Bi3 Cl2 O4 Tl1 in Amm2, No. 38 by r²SCAN+rVV10 shifted to the HSE06 gap → n (E ∥ a, λ = 589 nm) 2.44, refractive index at 589 nm for light polarized along b 2.44, refractive index n<sub>c</sub> at 589 nm 2.37